Formula & Space group & Theory & Result \\
\hline
In$_{3}$Te$_{3}$I & Pnma & r2SCAN+rVV10 & b-axis electron effective mass 0.16 m0; conduction-band effective mass along a 0.30 m0; electron effective mass m$_{e}$* along the c direction 1.0 m0 \\
C$_{20}$H$_{22}$Br$_{2}$I$_{2}$N$_{8}$O$_{4}$S$_{2}$ & P$\bar{1}$ & r2SCAN+rVV10 & electron effective mass at 4° from [101] 1.1 m0; electron effective mass m$_{e}$* at 19° from a 48 m0 \\
K2NiNp3O12 & C2/m & r2SCAN & b-axis electron effective mass 25 m0 \\
K$_{3}$LiP$_{2}$O$_{7}$ & C222$_{1}$ & r2SCAN & electron effective mass m$_{e}$* along the c direction 0.50 m0; conduction-band effective mass along a 0.52 m0; b-axis electron effective mass 0.54 m0 \\
C10H5Ag2N3O4 & Cc & r2SCAN+rVV10 & electron effective mass at 21° from [101] 1.7 m0; b-axis electron effective mass 2.5 m0; electron effective mass at 17° from [10$\bar{1}$] 14 m0 \\
TlYP$_{2}$S$_{6}$ & P2$_{1}$ & r2SCAN & b-axis electron effective mass 1.3 m0; electron effective mass at 12° from [10$\bar{1}$] 1.3 m0; electron effective mass at 13° from [101] 2.2 m0 \\
CaGa$_{2}$MoO$_{6}$ & C2/c & r2SCAN+U & electron effective mass m$_{e}$* along the c direction 2.1 m0 \\
CsRbAl$_{2}$As$_{2}$O$_{7}$ & Imm2 & r2SCAN & conduction-band effective mass along a 0.82 m0; b-axis electron effective mass 1.2 m0; electron effective mass m$_{e}$* along the c direction 2.4 m0 \\
ordered LaGa$_{0.5}$Al$_{0.5}$O$_{3}$ & C2/m & r2SCAN & b-axis electron effective mass 0.65 m0; electron effective mass m$_{e}$* at 13° from a 0.78 m0; conduction-band effective mass at 13° from the normal to the (001) plane 0.86 m0 \\
PtSBr$_{2}$ & P$\bar{1}$ & r2SCAN+rVV10 & electron effective mass at 30° from [111] 0.32 m0; electron effective mass at 18° from [1$\bar{1}$$\bar{1}$] 1.1 m0; electron effective mass at 22° from [110] 8.2 m0 \\
LaAcNpN$_{4}$ & I4mm & r2SCAN & in-plane electron effective mass m*$_{ab}$ 0.80 m0; electron effective mass m$_{e}$* along the c direction 0.89 m0 \\
KLiZnCl4 & P21/m & r2SCAN+rVV10 & conduction-band effective mass at 9° from the normal to the (001) plane 0.45 m0; b-axis electron effective mass 0.49 m0; electron effective mass m$_{e}$* at 9° from a 0.56 m0 \\
KIn5S8 & C2/m & r2SCAN & electron effective mass at 21° from [101] 0.25 m0; m$_{e}$* perpendicular to that axis 0.19 m0 \\
CsTiAt$_{3}$ & P6$_{3}$/mmc & r2SCAN+rVV10 & in-plane electron effective mass m*$_{ab}$ 2.1 m0; electron effective mass m$_{e}$* along the c direction 17 m0 \\
CsYMnI$_{6}$ & P312 & r2SCAN+U+rVV10 & in-plane electron effective mass m*$_{ab}$ 1.2 m0; electron effective mass m$_{e}$* along the c direction 6.2 m0 \\
BaPtBr$_{4}$ & I$\bar{4}$m2 & r2SCAN+rVV10 & in-plane electron effective mass m*$_{ab}$ 0.52 m0; electron effective mass m$_{e}$* along the c direction 12 m0 \\
Na2CaWF8 & Pmmm & r2SCAN+U & conduction-band effective mass along a 0.67 m0; b-axis electron effective mass 28 m0 \\
Nb$_{3}$SBr$_{6}$Cl & P3m1 & r2SCAN+rVV10 & in-plane electron effective mass m*$_{ab}$ 7.3 m0; electron effective mass m$_{e}$* along the c direction 1.4 m0 \\
C8H24Cl2N2Si4 & P21/c & r2SCAN+rVV10 & electron effective mass at 17° from [10$\bar{1}$] 0.51 m0; b-axis electron effective mass 0.57 m0; electron effective mass at 18° from [101] 0.61 m0 \\
MnThBr$_{6}$ & P$\bar{3}$1m & r2SCAN+U+rVV10 & in-plane electron effective mass m*$_{ab}$ 11 m0; electron effective mass m$_{e}$* along the c direction 4.5 m0 \\
Cs2RbAu3Bi2 & R-3m & r2SCAN+rVV10 & in-plane electron effective mass m*$_{ab}$ 0.32 m0; electron effective mass m$_{e}$* along the c direction 1.2 m0 \\
SiP$_{4}$H$_{8}$ & P2$_{1}$/c & r2SCAN+rVV10 & b-axis electron effective mass 1.1 m0; electron effective mass at 19° from [101] 1.3 m0; electron effective mass at 13° from [10$\bar{1}$] 3.1 m0 \\